Calculations on ordered HfTe<sub>0.5</sub>Se<sub>0.5</sub> [Pmc2<sub>1</sub>] with optB86b-vdW (remark: doubtful: it includes the strain energy of another functional's geometry) yield an energy of formation of -0.9 eV per atom.
Calculations on the Sc-Ti-Zn compound Sc<sub>2</sub>TiZn<sub>3</sub> [P4/mmm] with r2SCAN yield a reflectance (450 nm) of 49 %, a reflectance (550 nm) of 49 %, a reflectance (633 nm) of 50 % and a reflectance (650 nm) of 50 %.
With DD-RSH-CAM, we obtain for a Zr atom occupying an Y lattice site in ZnY<sub>2</sub>Se<sub>4</sub> spinel a transition level above valence band (+1/0) of 1.42 eV and a transition level below conduction band (+1/0) of 0.01 eV.
Calculations on V2Br3Cl3 [P1] with r2SCAN+U+rVV10 yield a net moment of 0.0 μB per atom.
Calculations on holes in CaLaAgF6 [P3] with HSE06 + SOC (remark: The holes are so heavy that they may hop rather than move in bands, which the calculation assumes) yield a Seebeck coefficient at 600 K (doping 1e+18 per cm³) of 812 μV/K, a Seebeck coefficient at 600 K (doping 1e+19 per cm³) of 614 μV/K, a Seebeck coefficient at 600 K (doping 1e+20 per cm³) of 415 μV/K and a Seebeck coefficient at 600 K (doping 1e+21 per cm³) of 216 μV/K.
With HSE06, we obtain for an O atom occupying a N lattice site (site 3 of 5) in Zr<sub>3</sub>Hf<sub>3</sub>CN<sub>5</sub> [Pmm2] (substituted fraction x = 1/10) a density of states within about 0.4 eV of the Fermi level of 0.237 states/eV per atom.
Calculations on H2Te [P21/m] with r2SCAN+rVV10 yield a sunlight absorbed by an opaque piece of 41 %, a width of hyperbolic range of 5.77 eV and a mean interband ε2 from 800 to 2500 nm of 8.4.
With r2SCAN+rVV10, we obtain for sodium lanthanum praseodymium sulfide (Na<sub>2</sub>LaPrS<sub>4</sub>) [P2/m] a mean electron mass of 0.62 electron masses.
Calculations on C7H7N5O2S [P-1] (at 1.5 GPa) with r2SCAN+D3(BJ) yield a lowest optical phonon at the zone centre (negative if imaginary) of 53.06 cm⁻¹.
With r2SCAN+rVV10, we obtain for niobium telluride (Nb<sub>3</sub>Te<sub>2</sub>) [I4/mmm] a bulk modulus of 65 GPa.
With r2SCAN, we obtain for the Cu-In compound CuIn<sub>8</sub> [I4/mmm] a colour CIELAB (L*) of 96, a colour CIELAB (a*) of 0.00, a colour CIELAB (b*) of 1 and a colour CIELAB (C*) of 1.
Calculations on the V-Cu-Zn compound V<sub>2</sub>Cu<sub>3</sub>Zn [P4/mmm] with PBEsol (remark: without LO-TO splitting) yield a top optical phonon of 270 cm⁻¹.